Formula; Space group; Functional; Heat of formation [eV/atom]
rhombohedral TaSi6CGe6; #160; GGA-PBEsol; 0.27
rhombohedral NbMgN2; #166; r2SCAN meta-GGA; -1.22
monoclinic Cu5YS4; #9; r2SCAN+rVV10; -0.77
triclinic C3H7ClN8; #2; r2SCAN+rVV10; -0.09
hexagonal CoZr6Ge2; #189; r2SCAN meta-GGA; -0.56
triclinic IrAl16Ga7In8O48; #1; HSE06 hybrid DFT; -2.33
Zr3Cu3Al2; P63/mcm; r2SCAN meta-GGA; -0.31
orthorhombic GeSiC; #44; vdW-DF-cx; 0.41